Calculated properties

Within r2SCAN, SrPt2Zn2 (I4/mmm) is found to have a states at the Fermi level of 0.32 per eV per atom.

Within r2SCAN, Cd3In3P3Se2S (#8) is found to have a volume of 27 Å³ per atom.

Within r2SCAN with HSE06 band edges, the S_N defect in beta-Ge3N4 (6h site at (0.33, 0.3, 0.25)) (remark: further charges may be stable) is found to have an emission width at 300 K (hole capture at charge 0) of 0.77 eV.

the Ge (110)/Al interface was studied in r2SCAN, where its interface energy equals 0.852 J/m².

barium copper silver phosphide (BaCu5AgP2) (#123) was studied in r2SCAN, where its electrons per atom (filled shells, Ba 5p) equals 6.0, its band centre from the Fermi level (filled shells, Ba 5p) equals -13.87 eV, its electrons per atom (filled shells, Cu 3d) equals 9.8, its band centre from the Fermi level (filled shells, Cu 3d) equals -3.10 eV, its electrons per atom (filled shells, Ag 4d) equals 9.9 and its band centre from the Fermi level (filled shells, Ag 4d) equals -5.10 eV.

HoNi9In2 (P4/mbm) was studied in r2SCAN, where its states at the Fermi level equals 0.77 per eV per atom.

Mg3CuZn2 (Cmcm) was studied in r2SCAN, where its unscreened plasma energy of free electrons equals 6.32 eV, its least unscreened plasma energy over polarisations equals 5.60 eV, its lowest plasmon equals 11.99 eV, its plasmonic quality −ε1/ε2 at 633 nm equals 1.4, its sunlight absorbed by an opaque piece equals 18 % and its daylight through a 10 nm film equals 18 %.

Within r2SCAN+U+rVV10, thallium chromium bromide (TlCrBr3) (#221) is found to have a colour CIELAB (L*) of 34, a colour CIELAB (a*) of -3, a colour CIELAB (b*) of -12 and a colour CIELAB (C*) of 12.

Within r2SCAN, V4FeW3 intermetallic (#229) (sheared by +3.6% between the [110] and [001] axes) is found to have a lowest optical phonon at the zone centre (negative if imaginary) of 139.0 cm⁻¹.

Within r2SCAN with HSE06 band edges, the Se_P defect in CoP3 skutterudite (remark: further charges may be stable) is found to have a transition level above valence band (+1/-1) of 0.12 eV and a transition level below conduction band (+1/-1) of 0.07 eV.

Within r2SCAN, yttrium zirconium copper germanide (YZr2Cu4Ge4) (#71) is found to have a states at the Fermi level of 0.38 per eV per atom.

Within r2SCAN, Fe3Co3Ni2 intermetallic (#71) is found to have a net magnetic moment of 1.9 μB per atom.

Within PET-MAD-S 1.6 (machine-learned potential), La5PAs4 (#71) (remark: without LO-TO splitting) is found to have a highest zone-center phonon frequency of 235 cm⁻¹.

Within r2SCAN, HfNb2Pd9 intermetallic (#139) is found to have a resistivity times mean free path along worst axis of 42.0 ×10⁻¹⁶ Ω m².

Within PET-OMat-S (machine-learned potential), the (11-20) surface of Au2InSn intermetallic (#160) (7.9 Å thin film) is found to have a surface energy of 0.5 J/m².

BaCaFe4O8 (P-31m) (at 300 K) was studied in r2SCAN+U, where its frequency below which heat is carried in 100 nm grains (50%) equals 114 cm-1 and its frequency below which heat is carried in 100 nm grains (90%) equals 275 cm-1.